Computed values

At the LAK level, HgMg4S5 in I-4 (uniaxial [110] strain of +4.5%) shows a computed electronic band gap of 3.08 eV. According to r2SCAN+rVV10, OTi3Zn in Cmcm has a computed electronic band gap of 0.00 eV. At the PBEsol level, N2SiZn in I-42d (under 4.5 GPa) shows a computed electronic band gap of 3.24 eV. According to HSE06, Ga2AlInPAs3 in Pm (1 + 1 superlattice) has a computed electronic band gap of 1.46 eV. At the r2SCAN level, Pt3Ti2W in P3m1 (under 12 GPa) shows a computed electronic band gap of 0.00 eV. At the r2SCAN level, a BaClNSr(11-20) slab in R3m (3.9 Å slab) shows a computed electronic band gap of 1.33 eV. At the HSE06 level, C6H8N4O4 in Cc shows a computed electronic band gap of 3.77 eV. According to HSE06, Ag2F5Pd in C2/c has a computed electronic band gap of 2.74 eV. According to r2SCAN, Ir4La3P4 in Immm has a computed electronic band gap of 0.00 eV. At the r2SCAN+rVV10 level, C8H8N2OS in P-1 shows a computed electronic band gap of 3.00 eV. According to HSE06, Zn2ScSbO6 in R3 has a computed electronic band gap of 4.52 eV. According to HSE06, CaEuGe2Li4 in Pmm2 has a computed electronic band gap of 0.00 eV.